First-principles data

Q: What does DFT (r2SCAN) give for Ti2MoNi (space group P4/mmm)?
A: The unit cell volume is 58.31 Å³ and the number of atoms in the cell is 4.

Q: What does DFT (r2SCAN) give for AgAuTe (space group No. 12) (remark: doubtful: it relaxed to a cell whose proportions differ from the given one's by over 8%)?
A: The volume of the unit cell is 305.2 Å³ and the number of formula units Z is 4.

Q: What does DFT-PBEsol give for ScAlO3 (space group Pm-3m)?
A: The volume of the unit cell (5 atoms) is 47.10 Å³ and the volume per atom is 9.420 Å³.

Q: What does DFT (r2SCAN) give for Sc2RuIn (space group No. 123)?
A: The unit-cell volume is 77.32 Å³, the number of formula units Z is 1 and the volume per atom is 19.33 Å³.